First-principles data

According to r2SCAN, BiCrNiO₅ (P-1, No. 2) has a T_MF of 208 K, a Curie–Weiss θ of -118 K and a width of the magnon spectrum of 123 meV. At the r2SCAN level, CeCu₂GdO₂Te₂ (P4mm, No. 99) shows a magnitude of the spin contribution to the cerium magnetic moment in the presence of SOC of 0.91 Bohr magnetons and a magnitude of the spin contribution to the gadolinium magnetic moment in the presence of SOC of 6.83 Bohr magnetons. According to r2SCAN, CuPdSb₂ (P-3m1, No. 164) has a ρ of 8.550 g/cm^3, an avg. NN distance r_NN of 2.694 angstrom, a lattice parameter along the a axis of 4.189 angstrom, a unit-cell parameter c of 5.284 angstrom and an average Cu-site bond length (8 nearest neighbors) of 2.734 angstrom. According to r2SCAN, Pt₃SiSr₄ (Pmm2, No. 25) has a principal component of the electric field gradient at the silicon site of -1.42 ×10²¹ V/m². According to PBEsol, CuI₆Na (P-1, No. 2) (remark: without LO-TO splitting) has a highest phonon wavenumber at q = 0 (without LO–TO splitting) of 226 cm^-1. According to SOGGA, Ru₂TaTi₃(110) (P4/mmm, No. 123) (6.5 Å thick film) (remark: doubtful: it includes the strain energy of another functional's geometry) has a surface energy γ of 2.7 J/m2. According to r2SCAN, Mg₂ScY (P4/mmm, No. 123) has an Y magnetic moment of 0.04 Bohr magnetons and a Sc magnetic moment of 0.18 Bohr magnetons. At the r2SCAN on a learned potential's paths level, oxygen vacancy migration in perovskite GaO₃Y (ion charge: -2, path: the easiest) shows an E_mig of 0.61 eV. At the HSE06 level, C10H8FNO2S (P-1) shows a calculated energy band gap of 5.1 eV. At the r2SCAN level, CSi₅ (P2/m, No. 10) shows a lattice parameter along the a axis of 6.272 angstrom, a unit-cell parameter b of 3.572 angstrom, a unit-cell parameter c of 8.842 angstrom, a ρ of 2.555 g/cm^3, an avg. NN distance r_NN of 2.087 angstrom and a conventional unit cell angle β of 90.73 °. According to r2SCAN, GeP₃ (germanium triphosphide) (R-3m, No. 166) has a calculated energy band gap of 0.0 eV. At the r2SCAN+rVV10 level, Cs₂RbS₄U (P2/m, No. 10) shows an E above hull of 33 meV/atom, a crystal binding energy relative to isolated atoms of 4.16 eV/atom, a ρ of 4.52 g/cm^3 and an E_form (SOC) of -1.583 eV/atom. At the r2SCAN level, Ce₂H₄P (R-3m, No. 166) shows a Ce-5d N(E_F) per eV per Ce atom of 0.059, a Ce-4f N(E_F) per eV per Ce atom of 2.19, a P-3p N(E_F) per eV per P atom of 0.076 and a H-1s N(E_F) per eV per H atom of 0.005. At the LDA level, ZrRu2Si (Fm-3m) (at 3 GPa) shows a calculated energy band gap of 0.2 eV. According to r2SCAN, Pd2Zn3Al (C2/c) has a DOS at E_F of 0.23 per eV per atom. According to HSE06, a sulfur-on-oxygen substitution paired with a zinc-on-gallium substitution in beta-gallia (C2/m, No. 12) (remark: S_O–Zn_Ga(+5) can rearrange into a lower defect; S_O–Zn_Ga(+5) has rearranged away from the named sites; S_O–Zn_Ga(+5) may not be converged; the host may rearrange around S_O–Zn_Ga(+5)) has an E(5+/3+) - E_VBM of 1.44 eV and an E_CBM - E(5+/3+) of 2.75 eV. At the r2SCAN level, Co₂NZn₂ (P4/mmm, No. 123) shows a N(E) within ~0.4 eV of E_F of 0.567 states/eV per atom, a DOS spin polarization near E_F of -40.92 %, a maximum zone-centre phonon frequency ω_max of the modelled cell of 628.2 cm^-1 and a largest atomic spin magnetic moment of 0.898 Bohr magnetons. At the r2SCAN level, Zr5Ga6 (Cmmm) shows a ρλ along the worst axis of 31.3 ×10⁻¹⁶ Ω m². At the r2SCAN+U level, BeNiO₄Pd (Imma, No. 74) shows a ⟨μ_spin(Ni)⟩ including induced moments of 2 Bohr magnetons. According to r2SCAN, O₇Rb₆Si₂ (P2₁/c, No. 14) (evaluated at temperature T = 300 K) has a lattice thermal conductivity of 0.71 W/m·K, an isotope-pure lattice thermal conductivity (LTC) of 0.71 W/m·K, a lattice thermal conductivity at a grain size of 100 nm of 0.64 W/m·K, a lattice component of thermal diffusivity of 0.41 mm²/s and a constant-volume heat capacity of 1.74 MJ/(m³ K). At the r2SCAN+rVV10 level, MoTe₄W (P-6m2, No. 187) ((1,1) superlattice) shows a ρ of 8.513 g/cm^3, an avg. NN distance r_NN of 2.722 angstrom, a lattice parameter along the a axis of 3.541 angstrom, a unit-cell parameter c of 14.20 angstrom, an average nearest-neighbor distance around Mo (CN = 6) of 2.720 angstrom and an average nearest-neighbor distance around W (CN = 6) of 2.723 angstrom. According to r2SCAN+rVV10, Sr5Bi3O (I4/mcm) has an average volume per atom of 33 Å^3/atom. At the r2SCAN level, Nb5FeRu10B4 (P4/m) shows a principal component of the electric field gradient at the iron site of -1.32 ×10²¹ V/m², an EFG asymmetry parameter η at the Fe site of 0.00, a principal component of the electric field gradient at the boron site of 0.17 ×10²¹ V/m², an EFG asymmetry parameter η at the B site of 0.80, a B quadrupolar coupling magnitude of 0.166 MHz and a frequency of the uppermost B NQR line of 0.091 MHz. According to r2SCAN, Ag₂CaInS₄ (I-42m, No. 121) has a principal component of the electric field gradient at the silver site of 13.1 ×10²¹ V/m², an EFG asymmetry parameter η at the Ag site of 0.00, a principal component of the electric field gradient at the calcium site of -2.28 ×10²¹ V/m², an EFG asymmetry parameter η at the Ca site of 0.00, a Ca quadrupolar coupling magnitude of 2.25 MHz and a frequency of the uppermost Ca NQR line of 0.482 MHz.